Simulation summary

Calculations on HP-rubidium triborate with r2SCAN+rVV10 yield a D_calc of 3.45 g/cm³ and a cohesive energy of 6.39 eV atom⁻¹.
With DFT (r2SCAN), we obtain for cubic CeTh7 in Fm-3m a D_calc of 11.56 g/cm³, an energy above the lowest-energy combination of other phases of 8 meV atom⁻¹, a cohesive energy of 5.69 eV atom⁻¹ and a DOS(E_F) of 1.40 per eV per atom.